Formula & Space group & Theory & Result \\
\hline
β-Ni₃Sb & Fm3̄m & revPBE & unit cell volume 212.8 Å³; number of atoms in the cell 16; volume per atom 13.30 Å³ \\
cesium rubidium zinc phosphide CsRbZn₂P₂ & P3̄m1 & vdW-DF3-opt2 & unit cell volume (6 atoms) 160.3 Å³ \\
Mn₂SBr₂ & I4̄m2 & r2SCAN+rVV10 & volume of the unit cell 263.4 Å³; number of atoms in the cell 10 \\
ZrNiSi & P63mc & DFT (PBEsol) & cell volume (6 atoms) 89.63 Å³ \\
CaLaMgTaO₆ & Pc & r2SCAN+rVV10 & cell volume (20 atoms) 244.2 Å³ \\
La₂TeSeHF & Imm2 & HSE06 hybrid DFT & cell volume (Z = 4) 528.3 Å³ \\
MgGaAlS₃Te & P1 & N12 & unit cell volume 168.6 Å³; number of formula units Z 1 \\
YInSn & P3m1 & r2SCAN meta-GGA & unit-cell volume (3 atoms) 82.26 Å³ \\
Cd₂SnGeAs₄ & I4̄2m & MS1 & unit cell volume 431.2 Å³; number of formula units Z 2; volume per atom 26.95 Å³ \\
In₃AlP₃As & Amm2 & HSE06 hybrid DFT & unit-cell volume (16 atoms) 399.0 Å³; volume per atom 24.94 Å³ \\
Mn-Co-Pt-Sn compound MnCoPtSn & F4̄3m & r2SCAN meta-GGA & cell volume (Z = 4) 245.3 Å³ \\
Be-Zn compound BeZn₂ & I4/mmm & PET-OMat-S (machine-learned potential) & unit cell volume 75.71 Å³; number of formula units Z 2 \\